DFT (r2SCAN) run on LaNb4O6 (space group P4/mmm) finished: r.m.s. velocity on the Fermi surface = 3.64 10⁵ m/s
r²SCAN+rVV10 run on tetragonal Y₂Tc₃NiSi₄ (space group #115) finished: average volume per atom = 16 Å³/atom
r²SCAN+rVV10 run on monoclinic TlTaCl₆ (space group #15) (remark: without LO-TO splitting) finished: highest optical phonon frequency at Γ = 383 cm^-1
DFT (r2SCAN) run on cubic ScMg₃Pt₄ (space group #229) finished: ΔEf = -1.0 eV atom⁻¹
DFT (r2SCAN) run on orthorhombic SrLu₂Al₂O₇ (space group #46) finished: magnetization M = 0.0 μB per atom
DFT (r2SCAN) run on trigonal Mg₂CdP₂ (space group #164) finished: ΔEf = -0.5 eV atom⁻¹
PBE+D3(BJ) run on monoclinic Bi₃SbTe₆ (space group #8), free-standing 2D crystal, 2 layers finished: cleavage energy = 0.5 J/m^2
HSE06 defect energies in mass action run on niobium-doped MoS₂ with a dopant concentration of 10^19.4 cm⁻³, annealed at 425 °C after growth at 900 °C, an anion share of 0.4 and a hydrogen partial pressure of 10^−3.5 bar (remark: hydrogen from H2 or its compound with the anion, whichever gives it the lower chemical potential) finished: log₁₀(p/cm⁻³) = 18.29, base-10 logarithm of the equilibrium solubility in cm⁻³ = 20.35, supersaturation Δμ = -0.489 eV
PET-OMAD-S (machine-learned potential) run on rhombohedral AlGaN₂ (space group #166) finished: average volume per atom = 9 Å³/atom
DFT-PBEsol run on orthorhombic Ta₂NbCN₂ (space group #38) finished: frequency of the lowest Γ-point optical mode (negative values denote imaginary frequencies) = 169.8 cm^-1, electron-phonon coupling parameter = 0.306, electron MFP at 300 K = 9.350 nm
DFT-PBEsol run on trigonal WSi₃C₄ (space group #156) finished: mass density = 5.995 g/cm3, ⟨dNN⟩ = 1.903 Å, lattice parameter along the a axis = 3.086 Å, lattice parameter c = 10.61 Å, ⟨dNN⟩ (W site, 4-fold coordination) = 2.042 Å
DFT-PBE run on Sc3PbN (space group Pm-3m) finished: magnetization M = 0.0 μB per atom